[DFT-HSE06] CuAl2Cl8 (space group P21/c): sizes of the largest moments within atomic spheres (Cu) = 0.66 μB
[the study of a defect (r2SCAN+rVV10, against HSE06's band edges)] Hg4BeSe5 (space group I-4), interstitial F: defect's formation energy in mid-gap, under the growth that favours it = 1.96 eV, interstitial's formation energy in mid-gap, from its element = -2.39 eV
[r2SCAN+rVV10] monoclinic Ba₁₂As₅N₂ (space group C2/m): electrons per atom (filled shells, N 2p) = 4.7, band centre from the valence band top (filled shells, N 2p) = -1.85 eV
[DFT-r2SCAN] orthorhombic BaAuZn₂Al (space group Imm2): computed band gap with spin-orbit coupling = 0.00 eV
[DFT-r2SCAN] trigonal V₂W₇ (space group P3̄m1): interband ε2 (0.5 eV) = 30, interband ε2 (0.75 eV) = 32, interband ε2 (1 eV) = 38, interband ε2 (1.25 eV) = 35, interband ε2 (1.5 eV) = 32, interband ε2 (2 eV) = 23
[DFT-r2SCAN] tetragonal La₂Pd₃Ga₄Si (space group P4̄m2): formation energy = -0.79 eV/atom
[r2SCAN+rVV10] RbLaS2 (space group R-3m): bulk over shear modulus = 1.73, longitudinal sound speed = 4.35 km/s, transverse sound speed = 2.48 km/s, mean sound speed = 2.76 km/s, Debye temperature = 263 K, minimum lattice thermal conductivity = 0.53 W/(m K)
[DFT-PBEsol] tetragonal CoPd₄Ni₂Cu (space group P4mm), +1% (001) biaxial strain (remark: doubtful: the k-mesh, or the interpolation on it, may be too coarse): net magnetic moment = 0.58 μB/atom
[a model fitted to full electron-phonon transport (PBEsol, on bands fitted to HSE06's)] orthorhombic RuSi₂ (space group Cmce): best power factor with holes, as a mean over directions, by a model fitted to full matrix elements = 13 μW/(cm K²)
[DFT-r2SCAN] tetragonal Pd₂Ag₂Zn (space group I4/mmm): states at the Fermi level per eV per atom of its element (Pd 4d) = 0.14, states at the Fermi level per eV per atom of its element (Ag 4d) = 0.042, states at the Fermi level per eV per atom of its element (Zn 3d) = 0.007
[r2SCAN+rVV10] cubic InP(100) deposited on tetragonal AlInAs₂(001) [zincblende (100)], fit 4: shortest distance across = 2.40 Å
[r2SCAN+SOC] KLi2BO3 (space group Pnma), electrons: highest power factor over relaxation time (300 K) = 3.2 ×10¹⁰ W/(m K² s), highest power factor over relaxation time (600 K) = 8.9 ×10¹⁰ W/(m K² s), highest power factor over relaxation time (900 K) = 16 ×10¹⁰ W/(m K² s)
[HISS] Hf4Pt3Au (space group Pm): volume = 18.9 Å³/atom
[r2SCAN+rVV10] monoclinic Rb₂LaCeTe₄ (space group P2/m): sizes of spin moments (with spin-orbit coupling, Ce) = 1.04 μB
[DFT-HSE06] monoclinic Cu₂ZnGa₂S₅ (space group Cm), +1.2% (010) biaxial strain: computed band gap = 1.66 eV
[r2SCAN+SOC] 4H-zinc monosulfide (space group P6₃mc), free carriers (electrons): Seebeck coefficient at 600 K (doping 1e+20 per cm³) = -61 μV/K
[SevenNet-0 (machine-learned potential)] orthorhombic Ti₃Ir₂AuGa₂Al (space group Amm2): volume = 15.8 Å³/atom
[DFT-r2SCAN] LiHg2AlSe4 (space group I-4), +1% biaxial strain in the (110) plane: lattice constant c = 12.03 Å, density = 5.929 g/cm³, mean distance to the nearest neighbour = 2.492 Å, shortest distance from Se to its first shell of neighbours = 2.403 Å, longest distance from Se to its first shell of neighbours = 2.702 Å, strain normal to the (110) plane = -0.765 %
[SevenNet-0 (machine-learned potential)] Sc3MnAl3Si2 (space group P-62m) (remark: not the ground state): bulk modulus = 104 GPa
[DFT-PBEsol] orthorhombic PtCuAl (space group Ama2): longitudinal speed of sound in a polycrystal = 4.565 km/s, transverse speed of sound in a polycrystal = 1.949 km/s, elastic Debye temperature = 275.9 K
[DFT-r2SCAN] SrPd4As3 (space group P4/mmm): elastic constant (C11) = 163 GPa, elastic constant (C12) = 66.6 GPa, elastic constant (C13) = 85.9 GPa, elastic constant (C33) = 145 GPa, elastic constant (C44) = 34.5 GPa, elastic constant (C66) = 23.5 GPa
[r2SCAN+SOC] tetragonal Ni₉Al₂Sb (space group P4/mmm): magnetic anisotropy constant = -0.062 MJ/m³, magnetic anisotropy energy = -0.0067 meV per magnetic atom
[DFT-r2SCAN] rhombohedral EuPaP₂ (space group R3̄m): electrons per atom (filled shells, Eu 5d) = 1.7, electrons per atom (filled shells, Eu 4f) = 6.8, band centre from the Fermi level (filled shells, Eu 4f) = -0.39 eV, electrons per atom (filled shells, Pa 6d) = 2.9, electrons per atom (filled shells, Pa 5f) = 1.5, band centre from the Fermi level (filled shells, Pa 5f) = -1.58 eV
[PET-OMat-S (machine-learned potential)] ScAgSi2 (space group P4/nmm) (remark: without LO-TO splitting): highest zone-center phonon frequency = 307 cm-1
[DFT-r2SCAN] tetragonal Sr₂IrCuC (space group P4/mmm): plasma frequency = 4.22 eV, rms Fermi velocity = 6.71 ×10⁵ m/s, resistivity times mean free path = 19.5 ×10⁻¹⁶ Ω m², lowest plasma frequency = 2.10 eV, highest plasma frequency = 6.68 eV, resistivity times mean free path along best axis = 8.05 ×10⁻¹⁶ Ω m²
[DFT-r2SCAN] ZrTeO5 (space group C2/c): mean phonon frequency (Zr) = 225 cm-1, mean phonon frequency (Te) = 274 cm-1, mean phonon frequency (O) = 456 cm-1
[DFT-r2SCAN] SnF3 (space group C2/c): electron density of states mass = 1.1 m_e, effective density of conduction states at 300 K = 2.7e+19 per cm³, distance to the next conduction band = 0.50 eV, hole mass = 4.8 m_e, hole density of states mass = 9.2 m_e, effective density of valence states at 300 K = 7e+20 per cm³
[DFT-HSE06] ZrIrPdIn (space group F-43m): computed band gap = 0.00 eV
[DFT-r2SCAN] hexagonal Sc₃Sn (space group P6₃/mmc): density = 4.62 g/cm³, energy above competing phases = -8 meV/atom, cohesive energy = 4.33 eV/atom, states at Fermi level = 0.48 per eV per atom
[r2SCAN with HSE06 band edges] Bi2Si3O9 (space group P63/m), N on O's site, site 12i at 0.08 0.66 0.61, in the growth that favours it most: formation energy with Fermi level at valence band top (charge +1) = 2.77 eV, formation energy with Fermi level at valence band top (charge 0) = 3.54 eV, formation energy with Fermi level at valence band top (charge -1) = 5.46 eV
[r2SCAN+rVV10] grumiplucite (Bi₂HgS₄): rms displacement along one axis at 0 K (Bi) = 0.037 Å, rms displacement along one axis at 0 K (Hg) = 0.042 Å, rms displacement along one axis at 0 K (S) = 0.054 Å
[DFT-r2SCAN] crystalline Mo₃ZrN₄ on top of a-ZrO₂, interfacial oxygen 7 nm⁻² (remark: a learned potential made the glass; this method failed its lab check): effective work function = 3.816 eV